Calculated properties

Co₁₈Ni₁₄IrCu₁₁ (space group R3m) was studied in r²SCAN (remark: the magnetic order is undecided), where its μ_0M_s equals 1.03 T and its magnitude of the spin polarization at the Fermi level equals 51 %. Within HISS, LiAg4Cu (space group Amm2) is found to have an atomic volume of 16.6 Å³ per atom.